With r²SCAN, we obtain for Be(BF4)2 [I-42d] a cell volume (44 atoms) of 658.7 Å³.